Formula	Symmetry	Functional	Result
hexagonal Ba2AgCuAs2	P-6m2	r²SCAN	volume of the conventional unit cell 159.7 Å³; number of atoms in the cell 6; volume per atom 26.62 Å³
rhombohedral KNaBa2Br6	R3	PBEsol	volume of the conventional unit cell (hexagonal axes, 30 atoms) 1149 Å³
triclinic Sc7ZrW12O48	P1	r²SCAN	cell volume 1261 Å³; number of formula units Z 1
tetragonal Sr5As2S2	P-4m2	r²SCAN	volume of the conventional unit cell (Z = 1) 278.6 Å³
post-perovskite MgGeO3	Cmcm	rigid-ion Morse (force field)	unit-cell volume 187.9 Å³; number of atoms in the cell 20
monoclinic ordered Zr0.5Ti0.5Se2	C2/m	rVV10	conventional cell volume (12 atoms) 291.6 Å³
FeZn2	I4/mmm	MACE-MPA-0 (machine-learned potential)	conventional cell volume (6 atoms) 79.31 Å³
monoclinic HfZr3Se2S6	C2	r²SCAN	unit cell volume (24 atoms) 590.3 Å³
monoclinic YScN2	C2/m	PBEsol	conventional cell volume (Z = 4) 204.2 Å³; volume per atom 12.76 Å³
tetragonal WRuCu	I4mm	SG4	unit cell volume (6 atoms) 81.47 Å³; volume per atom 13.58 Å³
WSeS	Pnma	r²SCAN+rVV10	cell volume 234.5 Å³; number of formula units Z 4
L12 Pt3In	Pm-3m	WC	unit cell volume 64.43 Å³; number of atoms in the cell 4